Calculated properties

HfZr4N [C2/c, monoclinic], interstitial He by DFT (r2SCAN) => difference in total cell magnetic moment (with minus without one interstitial He atom) 0.00 μB